Co5Fe3Mn3Si5 [R3m, no. 160] by DFT (PBEsol) => volume of the conventional unit cell (hexagonal axes) 507.3 Å³, number of atoms in the cell 48
ZrCu4S4 [I-42m, no. 121] by r2SCAN+rVV10 => volume of the conventional unit cell (18 atoms) 325.8 Å³